formula & symmetry & theory & result \\
\hline
FeCoSn$_{3}$Si & C2, monoclinic & GGA-PBEsol & volume of the conventional unit cell 196.7 Å³; number of formula units Z 2; volume per atom 16.40 Å³ \\
HfSiN & Cmmm, orthorhombic & GGA-PBE & unit cell volume (Z = 4) 167.0 Å³ \\
LaFeWO$_{6}$ & Pc, monoclinic & r²SCAN+U & cell volume (18 atoms) 233.1 Å³ \\
Sn$_{3}$PbSe$_{4}$ & Pm-3m, cubic & MACE-MPA-0 (machine-learned potential) & conventional cell volume 226.4 Å³; number of formula units Z 1; volume per atom 28.30 Å³ \\
Pb2Mg5S4Se3 & R3m & GGA-PBEsol & cell volume (hexagonal axes, Z = 3) 1126 Å³ \\
BiZrTe3 & R3m & r²SCAN+D3 & volume of the unit cell (hexagonal axes, Z = 3) 469.3 Å³; volume per atom 31.29 Å³ \\
CeCu3Ir4O12 & Im-3 & r²SCAN+U & volume of the conventional unit cell 423.6 Å³; number of formula units Z 2; volume per atom 10.59 Å³ \\
CuIrO$_{4}$ & I4$_{1}$md, tetragonal & r²SCAN & cell volume V (24 atoms) 243.8 Å³ \\
InAl$_{2}$BAs$_{4}$ & Amm2, orthorhombic & PET-MAD-S 1.6 (machine-learned potential) & cell volume (Z = 2) 348.4 Å³ \\
Bi$_{3}$SbO$_{7}$ & P-1, triclinic & r²SCAN & cell volume V 330.2 Å³; number of formula units Z 2 \\
SrPdIn & P-62m, hexagonal & r²SCAN & unit cell volume (Z = 3) 223.7 Å³ \\
O'3-sodium nickel oxide & C2/m, monoclinic & GGA-PBEsol & unit cell volume 78.27 Å³; number of atoms in the cell 8 \\
GaIn3As2PSb & Cm & PET-OMat-S (machine-learned potential) & unit-cell volume (16 atoms) 462.6 Å³; volume per atom 28.91 Å³ \\
Sc$_{4}$PtNi$_{2}$Ga & R-3m, rhombohedral & GGA-PBEsol & conventional cell volume (hexagonal axes) 397.7 Å³; number of atoms in the cell 24 \\
Cd$_{2}$ZnSe$_{3}$ & Imm2, orthorhombic & PET-OMat-S (machine-learned potential) & cell volume V (Z = 2) 331.9 Å³ \\
Cs3Pb4CuF12 & Immm & HSE06 & volume of the conventional unit cell 842.8 Å³; number of formula units Z 2 \\